Computed values

TlInAs2O7 [P-1, No. 2] by r2SCAN shifted to the HSE06 gap → refractive index at 589 nm (at 43° from b) 1.86, refractive index at 589 nm (at 36° from a) 1.87, refractive index at 589 nm (at 53° from c) 1.87